Simulation summary

[r2SCAN] Y3FeAl3Ge2 in P-62m: elastic constant (C11) = 159 GPa, elastic constant (C12) = 41.4 GPa, elastic constant (C13) = 55.9 GPa, elastic constant (C33) = 193 GPa, elastic constant (C44) = 95.3 GPa
[r2SCAN] intermetallic Rh₄Pt₃ in Imm2: elastic constant (C11) = 453 GPa, elastic constant (C12) = 211 GPa, elastic constant (C13) = 165 GPa, elastic constant (C22) = 386 GPa, elastic constant (C23) = 207 GPa, elastic constant (C33) = 434 GPa